DFT results

chromium trifluoride (CrF3) (R-3c, no. 167) by r2SCAN+D4 → spin moment per Cr atom 2.37 Bohr magnetons; vs observed: ordered moment = 3 μB (rhombohedral VF3 type, for Cr, neutron diffraction)
Cr23C6 (Fm-3m, no. 225) by SCAN → spin moment per Cr atom 2.06 Bohr magnetons